Simulation summary

Q: What does r2SCAN+U give for Zn₇NiO₈ in Cm?
A: The average volume per atom is 12 Å3/atom.

Q: What does r2SCAN give for B2 RuAl(111) (outermost layer Al, subsurface Ru)?
A: The work function Φ is 4.5 eV.